crystal & symmetry & method & result \\
\hline
trigonal TaNiP$_{8}$ & No. 163 & r2SCAN & N(E$_{F}$) with SOC 0.38 per eV per atom; cohesive energy including spin-orbit coupling 4.24 eV/atom \\
tetragonal NaAgTe$_{2}$Se$_{4}$ & No. 121 & r2SCAN+rVV10 & N(E$_{F}$) with SOC 0.25 per eV per atom \\
Ta2Se3 & C2/m & r2SCAN+rVV10 & N(E$_{F}$) with SOC 0.16 per eV per atom \\
orthorhombic Sn$_{3}$Bi & No. 71 & r2SCAN+rVV10 & N(E$_{F}$) with SOC 0.46 per eV per atom \\
tetragonal NiIrPt$_{6}$ & No. 139 & r2SCAN & N(E$_{F}$) with SOC 1.20 per eV per atom; cohesive energy including spin-orbit coupling 5.24 eV/atom \\
orthorhombic Sc$_{2}$PdPt$_{2}$Zn & No. 72 & r2SCAN & N(E$_{F}$) with SOC 0.46 per eV per atom \\
tetragonal Hf$_{4}$CO & No. 109 & r2SCAN & N(E$_{F}$) with SOC 0.29 per eV per atom; cohesive energy including spin-orbit coupling 7.05 eV/atom \\
tetragonal MgAu$_{2}$Zn & No. 123 & r2SCAN & N(E$_{F}$) with SOC 0.25 per eV per atom \\
La3SnO & Pm-3m & r2SCAN+rVV10 & N(E$_{F}$) with SOC 0.90 per eV per atom \\
Yb5Si4 & Pnma & r2SCAN & N(E$_{F}$) with SOC 3.74 per eV per atom \\
orthorhombic ZrCo$_{2}$Sn$_{2}$ & No. 59 & r2SCAN & N(E$_{F}$) with SOC 0.33 per eV per atom \\
Hf3TcRu2 & P4/mmm & r2SCAN & N(E$_{F}$) with SOC 0.34 per eV per atom \\
tetragonal La$_{2}$Ir$_{4}$Ge$_{3}$As & No. 115 & r2SCAN & N(E$_{F}$) with SOC 0.37 per eV per atom \\
tetragonal LaPd$_{2}$PtSi & No. 99 & r2SCAN & N(E$_{F}$) with SOC 0.55 per eV per atom \\
Mg3Pt4Cu & P4/mmm & r2SCAN & N(E$_{F}$) with SOC 0.24 per eV per atom; cohesive energy including spin-orbit coupling 4.41 eV/atom \\
trigonal Ag$_{5}$Pb$_{2}$O$_{6}$ & No. 162 & r2SCAN & N(E$_{F}$) with SOC 0.10 per eV per atom \\
hexagonal La$_{2}$Pt$_{12}$Ga$_{7}$ & No. 174 & r2SCAN & N(E$_{F}$) with SOC 0.38 per eV per atom \\
CuSbF6 & R-3 & r2SCAN & N(E$_{F}$) with SOC 0.19 per eV per atom \\
monoclinic W$_{2}$Ni$_{8}$Pt & No. 12 & r2SCAN & N(E$_{F}$) with SOC 0.75 per eV per atom; cohesive energy including spin-orbit coupling 5.21 eV/atom \\
hexagonal UCoAl & No. 189 & r2SCAN & N(E$_{F}$) with SOC 0.80 per eV per atom \\
tetragonal Sr$_{2}$RhPt$_{3}$Sb$_{4}$ & No. 115 & r2SCAN & N(E$_{F}$) with SOC 0.56 per eV per atom \\
monoclinic PtPBr$_{2}$ & No. 8 & r2SCAN+rVV10 & N(E$_{F}$) with SOC 0.27 per eV per atom \\
cubic Ba$_{4}$CaTa$_{3}$O$_{12}$ & No. 229 & r2SCAN & N(E$_{F}$) with SOC 0.24 per eV per atom \\
monoclinic La$_{6}$AgTe$_{5}$ & No. 12 & r2SCAN+rVV10 & N(E$_{F}$) with SOC 0.58 per eV per atom \\
orthorhombic Hf$_{2}$NiN & No. 63 & r2SCAN & N(E$_{F}$) with SOC 0.44 per eV per atom; cohesive energy including spin-orbit coupling 6.49 eV/atom \\
tetragonal Mg$_{4}$PtAu & No. 123 & r2SCAN & N(E$_{F}$) with SOC 0.33 per eV per atom \\
orthorhombic KBeMnTe$_{3}$ & No. 63 & r2SCAN+rVV10 & N(E$_{F}$) with SOC 0.44 per eV per atom \\
tetragonal AgCu$_{2}$SbTe$_{4}$ & No. 121 & r2SCAN+rVV10 & N(E$_{F}$) with SOC 0.13 per eV per atom \\
Hf2Ga2Al & C2/m & r2SCAN & N(E$_{F}$) with SOC 0.41 per eV per atom \\
tetragonal CaYSn$_{6}$ & No. 123 & r2SCAN & N(E$_{F}$) with SOC 0.41 per eV per atom \\
tetragonal SrPd$_{2}$Sb$_{2}$ & No. 129 & r2SCAN & N(E$_{F}$) with SOC 0.41 per eV per atom \\
SrPdNpSe3 & P21/m & r2SCAN+rVV10 & N(E$_{F}$) with SOC 0.14 per eV per atom \\